Computed values

Immm LiC(101) on Fd-3m Ge(110) was studied in r2SCAN+rVV10 with HSE06 band edges, where its Ev(LiC) - Ev(Ge) equals -2.93 eV and its Ec(LiC) - Ec(Ge) equals 1.04 eV.
Within r2SCAN+rVV10 with HSE06 band edges, a cubic PbS (110)/rhombohedral PrAlO₃ (112̄0) heterostructure (remark: 4f levels left out) is found to have an Ev(PbS) - Ev(PrAlO₃) of 2.67 eV.
Ia-3 Gd2O3(110) on Ia-3 Pr2O3(110) was studied in r2SCAN+rVV10 with HSE06 band edges (remark: 4f levels left out), where its Ev(Gd₂O₃) - Ev(Pr₂O₃) equals -0.06 eV and its Ec(Gd₂O₃) - Ec(Pr₂O₃) equals 0.28 eV.
Within r2SCAN+rVV10 with HSE06 band edges, a rhombohedral AgInO₂ (011̄2)/hexagonal CdS (101̄0) heterostructure is found to have an Ev(AgInO₂) - Ev(CdS) of -0.16 eV and an Ec(AgInO₂) - Ec(CdS) of -0.74 eV.
a tetragonal MgGeAs₂ (001)/tetragonal ZnSnAs₂ (100) heterostructure was studied in r2SCAN+rVV10 with HSE06 band edges (remark: not checked against measurements), where its Ev(MgGeAs₂) - Ev(ZnSnAs₂) equals -0.27 eV and its Ec(MgGeAs₂) - Ec(ZnSnAs₂) equals 0.60 eV.
F-43m ScPtSb(110) on F-43m ZnSe(110) was studied in r2SCAN+rVV10 with HSE06 band edges, where its Ev(ScPtSb) - Ev(ZnSe) equals 1.69 eV and its Ec(ScPtSb) - Ec(ZnSe) equals 0.13 eV.
Within r2SCAN+rVV10 with HSE06 band edges, a tetragonal SrMoO₄ (001)/tetragonal ZrO₂ (100) heterostructure is found to have an Ev(SrMoO₄) - Ev(ZrO₂) of -1.14 eV and an Ec(SrMoO₄) - Ec(ZrO₂) of -1.65 eV.
an orthorhombic Si₂N₂O (110)/tetragonal MgTa₂O₆ (101) heterostructure was studied in r2SCAN+rVV10 with HSE06 band edges, where its Ev(Si₂N₂O) - Ev(MgTa₂O₆) equals 0.76 eV and its Ec(Si₂N₂O) - Ec(MgTa₂O₆) equals 2.97 eV.
a cubic Ge (110)/tetragonal AlInP₂ (100) [zincblende (110)] heterostructure was studied in r2SCAN+rVV10 with HSE06 band edges (remark: not checked against measurements), where its Ev(Ge) - Ev(AlInP₂) equals 1.37 eV and its Ec(Ge) - Ec(AlInP₂) equals -0.15 eV.
an orthorhombic Ca₃Ti₂O₇ (100)/cubic Cu₃NbS₄ (100) heterostructure was studied in r2SCAN+rVV10 with HSE06 band edges, where its Ev(Ca₃Ti₂O₇) - Ev(Cu₃NbS₄) equals -0.45 eV and its Ec(Ca₃Ti₂O₇) - Ec(Cu₃NbS₄) equals 1.00 eV.
Pnma GeS(001) on I-43d Bi4Ge3O12(100) was studied in r2SCAN+rVV10 with HSE06 band edges, where its Ev(GeS) - Ev(Bi₄Ge₃O₁₂) equals 2.84 eV.
Within r2SCAN+rVV10 with HSE06 band edges, a hexagonal BN (0001)/cubic TiPtSn (110) heterostructure is found to have an Ev(BN) - Ev(TiPtSn) of -2.71 eV and an Ec(BN) - Ec(TiPtSn) of 1.60 eV.
a rhombohedral Al₂O₃ (011̄2)/tetragonal MgF₂ (100) heterostructure was studied in r2SCAN+rVV10 with HSE06 band edges, where its Ev(Al₂O₃) - Ev(MgF₂) equals 2.58 eV and its Ec(Al₂O₃) - Ec(MgF₂) equals 1.14 eV.
a rhombohedral Sr₃V₂O₈ (011̄2)/cubic SrO (100) heterostructure was studied in r2SCAN+rVV10 with HSE06 band edges, where its Ev(Sr₃V₂O₈) - Ev(SrO) equals -2.00 eV and its Ec(Sr₃V₂O₈) - Ec(SrO) equals -1.54 eV.
Within r2SCAN+rVV10 with HSE06 band edges, a rhombohedral CrCl₃ (0001)/hexagonal GaS (0001) heterostructure is found to have an Ev(CrCl₃) - Ev(GaS) of -2.39 eV and an Ec(CrCl₃) - Ec(GaS) of -0.76 eV.
Within r2SCAN+rVV10 with HSE06 band edges, a trigonal Rb₂PtC₂ (101̄0)/monoclinic HfSe₃ (001) heterostructure is found to have an Ev(Rb₂PtC₂) - Ev(HfSe₃) of 1.14 eV and an Ec(Rb₂PtC₂) - Ec(HfSe₃) of 1.80 eV.
a tetragonal Ca₂ZnN₂ (001)/rhombohedral Cs₂O (0001) heterostructure was studied in r2SCAN+rVV10 with HSE06 band edges, where its Ev(Ca₂ZnN₂) - Ev(Cs₂O) equals 0.02 eV and its Ec(Ca₂ZnN₂) - Ec(Cs₂O) equals -0.65 eV.
Within r2SCAN+rVV10 with HSE06 band edges, a cubic MgO (100)/tetragonal SnO₂ (110) heterostructure is found to have an Ev(MgO) - Ev(SnO₂) of 0.92 eV and an Ec(MgO) - Ec(SnO₂) of 4.76 eV.
Within r2SCAN+rVV10 with HSE06 band edges, Pnma SnSe(100) on P42/mnm SnO2(100) is found to have an Ev(SnSe) - Ev(SnO₂) of 2.65 eV and an Ec(SnSe) - Ec(SnO₂) of 0.78 eV.
Within r2SCAN+rVV10 with HSE06 band edges, a monoclinic Zn₂V₂O₇ (021)/orthorhombic Sr₂Ge (001) heterostructure is found to have an Ev(Zn₂V₂O₇) - Ev(Sr₂Ge) of -3.14 eV and an Ec(Zn₂V₂O₇) - Ec(Sr₂Ge) of -0.47 eV.
Within r2SCAN+rVV10 with HSE06 band edges, a hexagonal SrIn₂P₂ (0001)/rhombohedral KLaTe₂ (0001) heterostructure is found to have an Ev(SrIn₂P₂) - Ev(KLaTe₂) of -0.39 eV and an Ec(SrIn₂P₂) - Ec(KLaTe₂) of -1.34 eV.
I-42d ZnSiAs2(110) on I-42d MgSiAs2(110) was studied in HSE06 hybrid DFT (remark: this method missed its lab check), where its Ev(ZnSiAs₂) - Ev(MgSiAs₂) equals 0.38 eV and its Ec(ZnSiAs₂) - Ec(MgSiAs₂) equals 0.32 eV.
Within r2SCAN+rVV10 with HSE06 band edges, a tetragonal SrHBr (001)/cubic SrS (100) heterostructure is found to have an Ev(SrHBr) - Ev(SrS) of -1.11 eV and an Ec(SrHBr) - Ec(SrS) of 0.251 eV.
Within r2SCAN+rVV10 with HSE06 band edges, a cubic HoAuSn (110)/rhombohedral Ba₃V₂O₈ (011̄2) heterostructure (remark: 4f levels left out) is found to have an Ev(HoAuSn) - Ev(Ba₃V₂O₈) of 4.56 eV and an Ec(HoAuSn) - Ec(Ba₃V₂O₈) of -0.75 eV.